DFT results

compound, space group, theory, remark, result
Rb2Se2, "P-62m, No. 189", r²SCAN and r²SCAN+rVV10, signs depend on the cell's orientation, r11 (ionic) -0.25 pm/V
NbRh4In3, "I4/mmm, No. 139", r²SCAN, -, modulus of rigidity (G) 73.1 GPa; Young's modulus 194 GPa; lateral contraction ratio ν 0.32; volumetric mass density 10.8 g/cm3; hydrostatic bulk modulus 183 GPa; universal anisotropic index 0.36
V2ZnSi3, P4/mmm, r²SCAN, -, highest magnetic moment on any atom 0.74 Bohr magnetons; magnetization 0.00 T; abs(P(EF)) 0.00 %; E(lowest non-FM order) − E(FM) -21 meV per magnetic atom
LiCeCuP2, "P3m1, No. 156", r²SCAN + spin-orbit coupling, -, valence-band spin splitting 11 meV; valence-band linear Rashba/Dresselhaus spin-splitting coefficient 0.17 eV Å; SOC-induced conduction-band spin splitting 8 meV